Calculated properties

Zr3AuC2 (P63/mmc) | r²SCAN (remark: metallic, and in good metals electrons carry most of the heat) | longitudinal wave velocity: 5.49 km s⁻¹ | shear sound velocity: 2.88 km s⁻¹ | mean sound velocity v_m: 3.22 km s⁻¹ | T_D: 382 K | amorphous limit of the lattice thermal conductivity: 1.0 W/m·K
AlB2-type lutetium diboride (P6/mmm) | r²SCAN (remark: metallic, and in good metals electrons carry most of the heat) | longitudinal wave velocity: 6.62 km s⁻¹ | shear sound velocity: 4.35 km s⁻¹ | mean sound velocity v_m: 4.76 km s⁻¹ | T_D: 635 K | amorphous limit of the lattice thermal conductivity: 1.7 W/m·K